GGA-PBEsol run on hexagonal Cu₂Ca₂PAs (P-6m2, no. 187) finished: density of states within about 0.2 eV of the Fermi energy = 0.155 states/eV per atom
GGA-PBEsol run on orthorhombic Al₂In₂NAs₃ (Pmm2, no. 25), +2% [001] uniaxial strain finished: density of states within about 0.2 eV of the Fermi energy = 0.040 states/eV per atom, ΔE vs. the undeformed cell = 1.427 meV atom⁻¹, uniaxial stress (tension positive) = 1.091 GPa
HSE06 hybrid DFT run on Ru2Pt7 (P-31m) finished: density of states within about 0.2 eV of the Fermi energy = 1.064 states/eV per atom, Voigt–Reuss–Hill shear modulus = 83.65 GPa, isotropic Young's modulus in the Voigt–Reuss–Hill (VRH) scheme = 229.0 GPa, C11 = 394.5 GPa, C12 = 267.8 GPa, C13 = 208.2 GPa
r2SCAN+rVV10 run on rhombohedral CuCo(11-20) (R-3m, no. 166), t_film = 7.4 Å finished: density of states within about 0.2 eV of the Fermi energy = 0.611 states/eV per atom, spin polarisation near the Fermi level = -42.14 %, largest local spin magnetic moment μ_spin = 2.099 μB
GGA-PBEsol run on zinc-blende cobalt mononitride, -4.5% [110] uniaxial strain finished: density of states within about 0.2 eV of the Fermi energy = 0.694 states/eV per atom, mean Fermi velocity ⟨v_F⟩ = 4.972 10⁵ m/s, ΔE vs. the undeformed cell = 10.13 meV atom⁻¹, uniaxial stress (tension positive) = -7.691 GPa
HSE06 hybrid DFT run on orthorhombic rhodium monophosphide (Cmcm, no. 63) finished: density of states within about 0.2 eV of the Fermi energy = 0.359 states/eV per atom, mean Fermi velocity ⟨v_F⟩ = 4.670 10⁵ m/s
GGA-PBEsol run on tetragonal SnPd₄Sb (P4mm, no. 99), cell parameters taken from Ag₄SnSb finished: density of states within about 0.2 eV of the Fermi energy = 0.515 states/eV per atom, C11 = 71.15 GPa, C12 = 48.06 GPa, C13 = 50.99 GPa, C33 = 109.4 GPa, C44 = -39.55 GPa
AM05 run on Sc4SnC2Sb (P-6m2) (remark: doubtful: the average over energy may be far from the value at the Fermi level itself, and can even change the other way) finished: density of states within about 0.2 eV of the Fermi energy = 0.369 states/eV per atom
DFT-LDA run on cubic FeY₃Sb (Pm-3m, no. 221) finished: density of states within about 0.2 eV of the Fermi energy = 0.963 states/eV per atom
r2SCAN meta-GGA run on SnGeSi (P-3m1), +1.8% shear strain between [11-20] and [1-100] finished: density of states within about 0.2 eV of the Fermi energy = 0.023 states/eV per atom, ΔE vs. the undeformed cell = 1.163 meV atom⁻¹, tangential stress = 0.805 GPa
r2SCAN-L run on hexagonal titanium nickel tin (P6₃/mmc, no. 194) finished: density of states within about 0.2 eV of the Fermi energy = 0.940 states/eV per atom
vdW-DF-cx run on monoclinic Nb₂CP₂ (C2/m, no. 12) finished: density of states within about 0.2 eV of the Fermi energy = 0.330 states/eV per atom
GGA-PBEsol run on CaLaPd2As2 (P-3m1), -2.25% biaxial strain in the (0001) plane, other dimensions held finished: density of states within about 0.2 eV of the Fermi energy = 0.256 states/eV per atom, ΔE vs. the undeformed cell = 20.76 meV atom⁻¹, average in-plane normal stress (+ tensile, − compressive) = -7.330 GPa
PBEsol+SOC run on ZrPtSn (P-62m) (remark: doubtful: the average over energy may be far from the value at the Fermi level itself, and can even change the other way) finished: density of states within about 0.2 eV of the Fermi energy = 0.606 states/eV per atom
HSE06 hybrid DFT run on Pt2Cd (P-3m1) finished: density of states within about 0.2 eV of the Fermi energy = 0.417 states/eV per atom, mean Fermi velocity ⟨v_F⟩ = 7.607 10⁵ m/s
r2SCAN+D3(BJ)-ATM run on hexagonal V₂CSb (P6₃/mmc, no. 194), +4.5% equibiaxial strain in (0001) finished: density of states within about 0.2 eV of the Fermi energy = 0.859 states/eV per atom, ΔE vs. the undeformed cell = 50.46 meV atom⁻¹, average in-plane normal stress (+ tensile, − compressive) = 12.77 GPa
r2SCAN+rVV10 run on Mo2CrRuN4 (P-3m1) finished: density of states within about 0.2 eV of the Fermi energy = 0.712 states/eV per atom
r2SCAN meta-GGA run on tetragonal Pt₂FeSb (I4/mmm, no. 139) finished: density of states within about 0.2 eV of the Fermi energy = 0.613 states/eV per atom, mean Fermi velocity ⟨v_F⟩ = 3.318 10⁵ m/s, spin polarisation near the Fermi level = -34.17 %, largest local spin magnetic moment μ_spin = 3.010 μB
r2SCAN+D3(BJ)-ATM run on rhombohedral GaAg₂Sr (R-3m, no. 166), -0.8% [1-100] uniaxial strain finished: density of states within about 0.2 eV of the Fermi energy = 0.466 states/eV per atom, mean Fermi velocity ⟨v_F⟩ = 7.060 10⁵ m/s, ΔE vs. the undeformed cell = 0.428 meV atom⁻¹, uniaxial stress (tension positive) = -0.664 GPa
DFT-LDA run on osmium ditelluride, thin film exposing the (010) face, thickness ≈ 13 Å, S substituted for the outermost Te finished: density of states within about 0.2 eV of the Fermi energy = 0.458 states/eV per atom
GGA-PBEsol run on tetragonal BiSc₄S₃ (I4/mmm, no. 139), +1% [110] uniaxial strain finished: density of states within about 0.2 eV of the Fermi energy = 0.472 states/eV per atom, ΔE vs. the undeformed cell = 0.515 meV atom⁻¹, uniaxial stress (tension positive) = 0.925 GPa
r2SCAN meta-GGA run on orthorhombic Mo₅Hf (Cmmm, no. 65) finished: density of states within about 0.2 eV of the Fermi energy = 0.446 states/eV per atom, Voigt–Reuss–Hill shear modulus = 104.6 GPa, isotropic Young's modulus in the Voigt–Reuss–Hill (VRH) scheme = 273.2 GPa, ν (Hill average) = 0.306, longitudinal sound velocity v_l (polycrystalline) = 5.790 km/s, transverse wave speed c_T in a polycrystalline solid = 3.063 km/s
WC run on tetragonal cobalt distannide (I4/mcm, no. 140) finished: density of states within about 0.2 eV of the Fermi energy = 0.508 states/eV per atom
MS0 run on monoclinic La₄SbP₂Te (P2/m, no. 10), cell parameters taken from La₄SbP₂Se finished: density of states within about 0.2 eV of the Fermi energy = 0.294 states/eV per atom